- hexagonal MnIrAs (manganese iridium arsenide) (P-62m): r2SCAN+rVV10 unit cell volume 136.2 Å³, number of formula units Z 3, volume per atom 15.13 Å³
- triclinic ZnIn3PTe4 (P1): r²SCAN unit cell volume (Z = 1) 290.0 Å³
- tetragonal intermetallic AuZn2 (I4/mmm): vdW-DF-cx unit cell volume 89.22 Å³, number of formula units Z 2
- monoclinic Pb3ZrTi2O12 (lead zirconium titanium oxide) (P2/c): r2SCAN+rVV10 unit cell volume (Z = 2) 433.1 Å³
- monoclinic Pd3WS3Se2 (Cm): PBEsol unit cell volume 327.7 Å³, number of atoms in the cell 18, volume per atom 18.20 Å³
- full-Heusler TiFe2Ge (Fm-3m): r²SCAN unit cell volume (16 atoms) 189.0 Å³, volume per atom 11.81 Å³
- tetragonal Ga2PAs (P-4m2): PBEsol unit cell volume 170.7 Å³, number of formula units Z 2
- orthorhombic intermetallic W5Ag (Cmmm): HISS unit cell volume (12 atoms) 192.1 Å³
- tetragonal intermetallic Ti5Mo4Ni (P4/mmm): r²SCAN unit cell volume 152.9 Å³, number of atoms in the cell 10, volume per atom 15.29 Å³
- BaMgIn3 (I-4m2): PBEsol unit cell volume 285.4 Å³, number of formula units Z 2
- hexagonal intermetallic Nb2CuAl3 (P63/mmc): r²SCAN unit cell volume (Z = 2) 181.0 Å³
- monoclinic Ta4Zr3TiSi4 (tantalum zirconium titanium silicide) (C2/m): PET-OMat-S (machine-learned potential) unit cell volume 414.1 Å³, number of formula units Z 2, volume per atom 17.26 Å³